crystal, space group, theory, result
Sn2GaAu2, Cmc21, r2SCAN, unit cell volume 481.3 Å³; number of atoms in the cell 20
AlRe2Ta, Fm-3m, r2SCAN, unit cell volume 244.0 Å³; number of formula units Z 4; volume per atom 15.25 Å³
AlSH, P-6m2, LDA, unit cell volume 32.36 Å³; number of formula units Z 1
AuSr2Sb, P4/mmm, TPSS, unit cell volume 123.0 Å³; number of atoms in the cell 4
Zr2Ta3Nb3O12, P1, MS1, cell volume V 281.7 Å³; number of formula units Z 1
Zr2S, P63/mmc, HSE12s, unit cell volume 120.8 Å³; number of atoms in the cell 6
Cs2HfCl4Br2, I4/mmm, SevenNet-l3i5 (machine-learned potential), unit cell volume 654.0 Å³; number of formula units Z 2
cubic Lu2O3, -, HSE06, unit cell volume 1122 Å³; number of formula units Z 16
HfInPSe6, P-1, r²SCAN+rVV10, unit cell volume 910.1 Å³; number of formula units Z 4; volume per atom 25.28 Å³
K2NaCoF6, F-43m, SevenNet-0 (machine-learned potential), unit-cell volume 659.2 Å³; number of formula units Z 4
Ga3NiLa, Cmmm, r2SCAN, cell volume V 395.6 Å³; number of atoms in the cell 20
Zn2BaAs2, P-3m1, optB88-vdW, cell volume (5 atoms) 122.9 Å³
Co2Nb2GeSi, Pmc21, r2SCAN, unit-cell volume 162.6 Å³; number of atoms in the cell 12; volume per atom 13.55 Å³
gamma-CuCl, -, PBEsol, cell volume V 149.8 Å³; number of formula units Z 4; volume per atom 18.73 Å³
In2ZnCo6Sc3, C2/m, r²SCAN+rVV10, cell volume V 333.6 Å³; number of atoms in the cell 24
Sc3C2I, P-3m1, SevenNet-0 (machine-learned potential), volume of the conventional unit cell 100.3 Å³; number of atoms in the cell 6
InAg2Lu, Fm-3m, SCAN, unit cell volume 316.7 Å³; number of atoms in the cell 16
Ag2RhY3, P-3m1, r2SCAN, unit-cell volume 134.3 Å³; number of formula units Z 1; volume per atom 22.39 Å³
HgCdMgSeTe2, P1, HSE06, cell volume (Z = 1) 194.2 Å³
Te2SeO9, P-3m1, PET-OMat-S (machine-learned potential), unit cell volume (12 atoms) 161.7 Å³; volume per atom 13.48 Å³
YAg4Al, F-43m, SevenNet-l3i5 (machine-learned potential), unit cell volume (Z = 4) 488.8 Å³
AlMn2As3, P-6m2, PBEsol, cell volume V (6 atoms) 99.13 Å³; volume per atom 16.52 Å³
MgSrGe, P4/nmm, r2SCAN, unit-cell volume (6 atoms) 156.9 Å³; volume per atom 26.15 Å³
PtPdFe2Te8, C2/m, PBEsol, unit cell volume (Z = 2) 552.8 Å³